Calculated properties

With hybrid DFT (HSE06), we obtain for NaSrCuF$_{6}$ (No. 149) a calculated direct band gap of 4.34 eV.